Simulation summary

ThAsSe (P4/nmm) was studied in r²SCAN, where its quadrupole coupling size (As) equals 152 MHz, its highest NQR line (As) equals 75.9 MHz, its field gradient Vzz (Se) equals -5.19 ×10²¹ V/m² and its field gradient's asymmetry (Se) equals 0.00. the molybdenum nickel phosphide MoNiP2 (Pnma, No. 62) was studied in r²SCAN, where its quadrupole coupling size (Ni) equals 12.3 MHz and its highest NQR line (Ni) equals 6.48 MHz. CaAu2ZnGa2 intermetallic (P-3m1, No. 164) was studied in r²SCAN, where its quadrupole coupling size (Zn) equals 5.57 MHz, its highest NQR line (Zn) equals 1.67 MHz, its field gradient Vzz (Ga) equals 8.12 ×10²¹ V/m², its field gradient's asymmetry (Ga) equals 0.00, its quadrupole coupling size (Ga) equals 33.6 MHz and its highest NQR line (Ga) equals 16.8 MHz. Within r²SCAN, Hf2GeN (P6_3/mmc, No. 194) is found to have a quadrupole coupling size (Ge) of 74.3 MHz, a highest NQR line (Ge) of 12.4 MHz, a field gradient Vzz (N) of -0.18 ×10²¹ V/m², a field gradient's asymmetry (N) of 0.00, a quadrupole coupling size (N) of 0.090 MHz and a highest NQR line (N) of 0.068 MHz. FrY(BH4)4 (I4_1/a, No. 88) was studied in r²SCAN, where its quadrupole coupling size (B) equals 0.725 MHz and its highest NQR line (B) equals 0.365 MHz. the magnesium nickel vanadium oxide Mg14NiVO16 (Pmmm, No. 47) was studied in r2SCAN+U, where its quadrupole coupling size (V) equals 1.44 MHz and its highest NQR line (V) equals 0.300 MHz. the copper indium chloride Cu2InCl6 (C2/c, No. 15) was studied in r2SCAN+U+rVV10, where its quadrupole coupling size (In) equals 15.6 MHz and its highest NQR line (In) equals 2.60 MHz. the barium copper magnesium sulfide BaCuMg2S4 (Cmcm, No. 63) was studied in r²SCAN, where its quadrupole coupling size (Cu) equals 17.6 MHz, its highest NQR line (Cu) equals 9.64 MHz, its field gradient Vzz (Mg) equals 0.60 ×10²¹ V/m², its field gradient's asymmetry (Mg) equals 0.17, its quadrupole coupling size (Mg) equals 2.91 MHz and its highest NQR line (Mg) equals 0.868 MHz. ZrTi4Ru intermetallic (C2/m, No. 12) was studied in r²SCAN, where its quadrupole coupling size (Ru) equals 54.4 MHz and its highest NQR line (Ru) equals 14.7 MHz. Within r²SCAN, Ca2MgPd3Sb4 (P-4m2) is found to have a quadrupole coupling size (Mg) of 1.64 MHz and a highest NQR line (Mg) of 0.493 MHz. Ba2Cu2Al3 intermetallic (C2/m, No. 12) was studied in r²SCAN, where its quadrupole coupling size (Cu) equals 12.3 MHz and its highest NQR line (Cu) equals 6.21 MHz. Li2BaPH (Cmcm, No. 63) was studied in r²SCAN, where its quadrupole coupling size (Ba) equals 89.3 MHz, its highest NQR line (Ba) equals 47.4 MHz, its field gradient Vzz (P) equals 2.26 ×10²¹ V/m², its field gradient's asymmetry (P) equals 0.33, its field gradient Vzz (H) equals 0.108 ×10²¹ V/m² and its field gradient's asymmetry (H) equals 0.50. the potassium lithium neptunium sulfide K2Li2NpS4 (C2/m, No. 12) was studied in r²SCAN, where its quadrupole coupling size (Li) equals 0.035 MHz and its highest NQR line (Li) equals 0.020 MHz. LuVF7 (P21/m) was studied in r2SCAN+U, where its quadrupole coupling size (V) equals 7.84 MHz and its highest NQR line (V) equals 1.68 MHz. Within r²SCAN, Ti2TaPd9 intermetallic (P4/mmm, No. 123) is found to have a quadrupole coupling size (Ta) of 40.1 MHz and a highest NQR line (Ta) of 8.60 MHz. Within r2SCAN+rVV10, LaGeSe3 (P21/c) is found to have a quadrupole coupling size (Ge) of 28.2 MHz and a highest NQR line (Ge) of 4.61 MHz. lanthanum nickel manganite (La2NiMnO6) (P2_1/c, No. 14) was studied in r2SCAN+U, where its quadrupole coupling size (Ni) equals 0.242 MHz, its highest NQR line (Ni) equals 0.136 MHz, its field gradient Vzz (Mn) equals -0.185 ×10²¹ V/m², its field gradient's asymmetry (Mn) equals 0.57, its quadrupole coupling size (Mn) equals 1.48 MHz and its highest NQR line (Mn) equals 0.420 MHz. the lanthanum platinum zinc boride La2Pt6ZnB (R-3m, No. 166) was studied in r²SCAN, where its quadrupole coupling size (Zn) equals 29.5 MHz, its highest NQR line (Zn) equals 8.85 MHz, its field gradient Vzz (B) equals -0.20 ×10²¹ V/m², its field gradient's asymmetry (B) equals 0.00, its quadrupole coupling size (B) equals 0.195 MHz and its highest NQR line (B) equals 0.098 MHz. SrCaCu4Ge2 (P-6m2) was studied in r²SCAN, where its quadrupole coupling size (Ca) equals 1.88 MHz, its highest NQR line (Ca) equals 0.402 MHz, its field gradient Vzz (Ge) equals 3.87 ×10²¹ V/m², its field gradient's asymmetry (Ge) equals 0.00, its quadrupole coupling size (Ge) equals 18.3 MHz and its highest NQR line (Ge) equals 3.05 MHz. RbLaNb6Cl18 (R3) was studied in r2SCAN+rVV10, where its quadrupole coupling size (La) equals 5.77 MHz and its highest NQR line (La) equals 1.24 MHz. potassium tetrachlorogallate (KGaCl4) (Pnma, No. 62) was studied in r2SCAN+rVV10, where its quadrupole coupling size (Ga) equals 2.87 MHz and its highest NQR line (Ga) equals 1.43 MHz. BaCa2Al9 intermetallic (R-3m, No. 166) was studied in r²SCAN, where its quadrupole coupling size (Ca) equals 0.377 MHz and its highest NQR line (Ca) equals 0.081 MHz. Within r2SCAN+rVV10, C13H14Br2Ti (C2/c, No. 15) is found to have a quadrupole coupling size (Br) of 167 MHz and a highest NQR line (Br) of 89.6 MHz. ScMgGaAl intermetallic (Pmmm, No. 47) was studied in r²SCAN, where its quadrupole coupling size (Mg) equals 2.55 MHz, its highest NQR line (Mg) equals 0.679 MHz, its field gradient Vzz (Ga) equals 5.92 ×10²¹ V/m², its field gradient's asymmetry (Ga) equals 0.82, its quadrupole coupling size (Ga) equals 24.5 MHz and its highest NQR line (Ga) equals 13.5 MHz.